* SrPtSn2Si (I4mm): rev-vdW-DF2 atomic volume 24.3 Å^3/atom
* CuOSbSe2Sr (#11), calculated at 300 K: r²SCAN cubic-to-harmonic force ratio in percent at classical thermal displacements 22, percent of heat-carrying phonon scattering due to four-phonon processes 16, percentage of κ_lat carried by phonon coherences 21
* Ir5RhY6 (#65): r²SCAN closest Y–Ir contact distance 2.95 Å, closest Y–Rh contact distance 2.96 Å
* Na2CaZn2S4 (C2/m): r2SCAN shifted to the HSE06 gap lowest photon energy with direct absorption coefficient α_dir ≥ 1 μm⁻¹ 3.48 eV, calculated absorption onset energy minus bandgap 0.17 eV, lowest photon energy with direct absorption coefficient α_dir ≥ 10 μm⁻¹ 4.59 eV, 589 nm absorption coefficient due to k-conserving transitions 0.00 per μm, limiting efficiency of a 0.5-micrometre-thick solar cell based on the direct absorption spectrum 1.2 %
* Ag3AlLa2 (#8): r²SCAN Fermi-level DOS projected onto La 5d orbitals (per eV per La atom) 1.01, Fermi-level DOS projected onto La 4f orbitals (per eV per La atom) 0.11, Fermi-level DOS projected onto Ag 4d orbitals (per eV per Ag atom) 0.051, Fermi-level DOS projected onto Al 3p orbitals (per eV per Al atom) 0.59
* B2Ca3N4 (#71): HSE calculated band gap 2.52 eV
* Cu2Zn15Zr2 (#166): r²SCAN r2SCAN London penetration depth λL in the clean limit, including any SOC correction 57 nm, coherence length ξ of the defect-free superconductor from r2SCAN, with any correction for spin-orbit interaction 4554 nm, λep⟨(ħω)²⟩ in r²SCAN, including any correction for spin–orbit coupling 87 meV², r2SCAN logarithmically averaged phonon energy ħω_log, with the spin-orbit coupling correction if any 13.1 meV
* As4GaIn4N (#44): r²SCAN mass per unit volume 5.759 g/cm³, mean NN distance 2.413 Å, cell length a 4.077 Å, unit cell dimension b 20.98 Å, lattice parameter c 5.681 Å, average distance from N to its 4 nearest neighbors 2.229 Å
* Br2I2MgNa2 (#65): r2SCAN+rVV10 CBM effective mass 0.51 m_0
* CdF6Pt (#163): r2SCAN+rVV10 (remark: doubtful) hole effective mass (harmonic mean over directions) 6.137 m_0
* Ag2F9Rb3 (#164): r²SCAN average QTAIM charge of Rb 0.92 e, average QTAIM charge of Ag 1.52 e, average QTAIM charge of F -0.64 e
* Pd2Sr2Zn (#71): r²SCAN (remark: metallic, and in good metals electrons carry most of the heat) bulk modulus divided by modulus of rigidity 2.23, compressional wave velocity 3.73 km s⁻¹, transverse sound velocity 1.98 km s⁻¹, average sound velocity 2.21 km s⁻¹, ΘD 228 K, minimum lattice thermal conductivity 0.51 W/(m·K)
* CuGaHg2S3Se (#1): r²SCAN average distance from S to its 4 nearest neighbors 2.438 Å
* (H3O)Sc(H5O2)F5·2H2O (#7): r2SCAN+rVV10 energy separation between the two highest valence bands 0.00 eV
* ordered Ga2Te1.5Se1.5 (#1), P = 4 GPa: GGA-PBEsol (remark: without LO-TO splitting) ω_max(Γ) 280 cm⁻¹
* Ba2O6PaTl3 (#12): r²SCAN hole mass along the b-axis 0.92 m_0, effective hole mass along a direction tilted 6° from the normal to the a–b plane 1.0 m_0, mh* (6° from a) 2.9 m_0